Computed values

Task: estimate the r²SCAN result for HoPt (Pnma).
Answer: Tc for a Coulomb pseudopotential of 0.10 with 4f moments neglected 0.00 K and Tc for a Coulomb pseudopotential of 0.16 with 4f moments neglected 0.00 K